First-principles data

| formula | symmetry | system | method | remark | result |
|---|---|---|---|---|---|
| Ag2CuHgCl6 | P1 | - | r2SCAN+rVV10 | - | electron mass (at 7° from [1−10]) 3.3 m_e; electron mass (at 7° from [110]) 21 m_e |
| Y2N | R-3m | - | r²SCAN | - | volume 21.0 Å³ per atom |
| Tl2TeI6 | P21/c | - | r2SCAN+rVV10 | - | energy above hull 0.0 meV/atom; cohesive energy 2.20 eV/atom; density 5.98 g/cm³; formation energy with spin-orbit coupling -0.380 eV/atom |
| Cs2Te5 | Cmcm | - | r2SCAN+rVV10 | - | rms displacement along one axis at 298 K (Cs) 0.170 Å; rms displacement along one axis at 298 K (Te) 0.157 Å |
| Tl3Cu2SnBr9 | P-3m1 | - | r2SCAN+rVV10 | - | volume 28.4 Å³ per atom |
| Ta5Ru | P4/mmm | - | r²SCAN | - | states at the Fermi level per eV per atom of its element (Ta 5d) 0.66; states at the Fermi level per eV per atom of its element (Ru 4d) 0.33 |
| BaGa2Se2S2 | Cccm | - | r2SCAN+rVV10 | - | gap slope with pressure -16.4 meV/GPa; calculated gap slope with log volume 0.55 eV; calculated least direct gap slope with log volume 0.69 eV; hydrostatic bulk modulus 33.2 GPa |
| Cd5ZnS3Se3 | R3 | - | GGA-PBEsol | - | volume 25.3 Å³ per atom |
| La2PbI2 | P-3m1 | two-dimensional crystal, 2 layers | optB86b-vdW | - | cleavage energy 0.23 J/m² |
| 2H-WTe2 | - | substitutional vanadium on the tungsten site | r2SCAN+rVV10 with HSE06 band edges | - | unpaired electrons (charge 0) 1; unpaired electrons (charge -1) 0.00 |
| V4S3O3 | C2 | - | r²SCAN | - | density of states within about 0.2 eV of the Fermi level 0.501 states/eV per atom; spin polarisation near the Fermi level 100 %; largest spin moment on one atom 1.758 μB |
| BaCuScSe3 | P21/m | - | r2SCAN+rVV10 | - | bulk modulus 54 GPa |
| (10-13)-oriented GeAsTe3 surface | P-31m | Te-terminated, with Te, half a layer of Ge, Te, As, Te and Te beneath | r2SCAN+rVV10 | - | outer atoms move out from slab middle (Te) -0.07 Å |
| 2H-AlN | - | substitutional phosphorus on the nitrogen site, in the growth that favours it most | r2SCAN with HSE06 band edges | - | formation energy with Fermi level at valence band top (charge -2) 14.83 eV |
| Pb6ZnTe7 | I4/mmm | - | MACE-MPA-0 (machine-learned potential) | - | shear modulus (Hill average) 17.03 GPa; Young's modulus (Hill average) 42.80 GPa; elastic constant C11 55.03 GPa; elastic constant C12 30.24 GPa; elastic constant C13 5.03 GPa; elastic constant C33 73.40 GPa |
| RuRh3In4 | P4/mmm | - | r²SCAN | - | electrons per atom (filled shells, Ru 4d) 7.6; band centre from the Fermi level (filled shells, Ru 4d) -1.70 eV; electrons per atom (filled shells, Rh 4d) 8.5; band centre from the Fermi level (filled shells, Rh 4d) -2.46 eV; electrons per atom (filled shells, In 5s) 0.9; band centre from the Fermi level (filled shells, In 5s) -6.84 eV |
| RbPuBr3 | Pnma | - | r2SCAN+U | - | mean Bader charge (Rb) 0.85 e; mean Bader charge (Pu) 1.51 e; mean Bader charge (Br) -0.79 e |
| Ag12InAl3 | P4/mmm | - | r²SCAN | - | colour CIELAB (L*) 91; colour CIELAB (a*) -1; colour CIELAB (b*) 10; colour CIELAB (C*) 10 |
| Ca3PtIn3Ge2 | P-62m | - | r²SCAN | - | interband ε2 (0.5 eV) 4.7; interband ε2 (0.75 eV) 11; interband ε2 (1 eV) 17; interband ε2 (1.25 eV) 24; interband ε2 (1.5 eV) 29; interband ε2 (2 eV) 24 |
| Ti8O2N3 | C2/m | - | r²SCAN | - | calculated band gap 0.00 eV |
| BaPtO3 | P63cm | - | r2SCAN shifted to the HSE06 gap | - | refractive index at 589 nm (across c) 2.14; refractive index at 589 nm (along c) 2.46 |
| Sc3Zr2Zn | P4/mmm | - | r²SCAN | The state that began with all its spins parallel has lost its moments, and lies 5.1 meV per spin above this order in r2SCAN, which is far less than parallel spins do in the model. So its spins don't follow the model, and none of these values can be relied on | Neel temperature 137 K; mean field temperature 179 K; magnon bandwidth 213 meV |
| Ba2Ag3GaSn4 | P-4m2 | - | HSE | - | density of states within about 0.4 eV of the Fermi level 0.333 states/eV per atom |
| K2Zr(BO3)2 | R-3m | - | diffusion Monte Carlo on cohesion (with LDA's fixed nodes) | - | cohesive energy by diffusion Monte Carlo 6.21 eV per atom |
| SnGe2O6 | C2/c | - | HSE | - | calculated band gap 4.23 eV |
| Ca2Sb | I4/mmm | substitutional tellurium on the antimony site, in the growth that favours it most | r2SCAN+rVV10 with HSE06 band edges | further charges may be stable | formation energy with Fermi level at valence band top (charge +1) -0.10 eV |
| Mo3Au | Pm-3n | - | PET-OMat-S (machine-learned potential) | - | bulk modulus 232 GPa |
| Nb6Mo5Co | C2/m | neutral molybdenum vacancy (site 2 of 3), 24-atom cell, from the pure elements | PET-OMat-S (machine-learned potential) | - | formation energy 2.70 eV |
| Li2Pd3O4 | Immm | - | r²SCAN | - | electron mass (along b) 0.83 m_e; electron mass (along a) 2.1 m_e; electron mass (along c) 6.2 m_e |
| Cu2RhSn | P4/mmm | - | r²SCAN | - | electrons per atom (filled shells, Cu 3d) 9.7; band centre from the Fermi level (filled shells, Cu 3d) -3.36 eV; electrons per atom (filled shells, Rh 4d) 8.6; band centre from the Fermi level (filled shells, Rh 4d) -2.76 eV; electrons per atom (filled shells, Sn 5s) 1.4; band centre from the Fermi level (filled shells, Sn 5s) -8.63 eV |
| Ba2NiP2 | I4/mmm | - | r²SCAN | - | density 4.110 g/cm³; mean distance to the nearest neighbour 2.560 Å; lattice constant a 4.634 Å; lattice constant c 14.88 Å; mean distance from the P site to its first shell of neighbours 2.107 Å |
| CaC2-III | - | - | r²SCAN | - | electrons' distance to the next band at their edge 2.22 eV; holes' least distance to the next band, among the states near their edge 0.12 eV; hole mass in the lightest direction 2.52 mₑ; hole mass in the heaviest direction 8.70 mₑ; distance from the holes' edge to the other spin's 0.00 eV; holes' distance to the next band at their edge 0.27 eV |